1. BaSrCaWO6 in F-43m: DD-r²SCANH calculated electronic band gap 5.11 eV
2. triclinic C<sub>20</sub>H<sub>16</sub>Br<sub>2</sub> in P-1, No. 2, at 6 GPa: rVV10 (remark: doubtful: the cell isn't fully relaxed) average electron effective mass 1.16 m_0
3. tetragonal Co<sub>3</sub>B<sub>2</sub> in P4/mbm, No. 127: r²SCAN mean atomic volume 8.3 Å3/atom
4. cubic Pt<sub>7</sub>Cu in Fm-3m, No. 225: r²SCAN (remark: without LO-TO splitting) highest-frequency Γ mode without LO–TO splitting 206 cm-1
5. monoclinic Hf<sub>2</sub>TeS<sub>6</sub> in C2/m, No. 12, vacant hafnium site, in the growth that favours it most: r²SCAN+rVV10 with HSE06 band edges midgap formation energy 1.33 eV
6. rhombohedral La<sub>2</sub>Ir<sub>3</sub>Sn in R-3m, No. 166, 119Sn Mössbauer spectrum: r²SCAN Sn isomer shift δ (vs. CaSnO<sub>3</sub> or SnO<sub>2</sub>) 1.40 mm/s, Sn quadrupole splitting 0.30 mm/s, electric field gradient (EFG) V<sub>zz</sub> at tin nuclei -3.64 ×10²¹ V/m², (V<sub>xx</sub> − V<sub>yy</sub>)/V<sub>zz</sub> at the Sn site 0.00
7. orthorhombic ScAg<sub>6</sub>Zn<sub>5</sub> in Cmmm, No. 65: r²SCAN ħω_p 5.03 eV, root mean square (RMS) electron velocity on the Fermi surface 7.05 ×10⁵ m/s, ρλ 14.6 ×10⁻¹⁶ Ω m², smallest principal plasma frequency 4.48 eV, largest intraband plasma frequency 5.79 eV, figure of merit ρλ along the optimal transport axis 11.9 ×10⁻¹⁶ Ω m²
8. tetragonal CaMnSi in P4/nmm, No. 129: GW (G0W0 from HSE06) QP renormalization factor Z<sub>VBM</sub> 0.72, Z(CBM) 0.75
9. tetragonal MnFe<sub>5</sub>Tl<sub>4</sub> in P4/mmm, No. 123, on the lattice of MnFe5Al4: HISS (remark: doubtful: the cell isn't fully relaxed) net magnetic moment μ 1.77 μB/atom
10. monoclinic Mg<sub>3</sub>Au<sub>4</sub>Ga<sub>2</sub> in C2/m, No. 12: r²SCAN Re ε<sub>r</sub> at 633 nm wavelength -17, imaginary part of the relative permittivity at 633 nm 20
11. palladium diantimonide contact on boron arsenide (001): r²SCAN with HSE06 band edges (remark: this method failed its lab check) n-type SBH 1.13 eV
12. monoclinic Na<sub>3</sub>LaAc<sub>2</sub>Te<sub>6</sub> in C2/m, No. 12: r²SCAN+rVV10 shifted to the HSE06 gap refractive index at 589 nm at 36° to the c axis 2.69, RI at 589 nm (along b) 2.85, real part of the refractive index at 589 nm with the electric field 47° off the a axis 2.85